Simulation summary

interface of In₀.₈₁₂₅Al₀.₀₆₂₅Ga₀.₁₂₅P with In₀.₇₅Ga₀.₂₅As₀.₈₇₅P₀.₁₂₅ (substrate: InP(001)); HSE06+SOC; electron barrier from the first layer into the second layer: -0.465 eV; hole barrier from the first layer into the second layer: -0.418 eV; calculated bandgap of the first layer: 1.448 eV; calculated bandgap of the second layer: 0.565 eV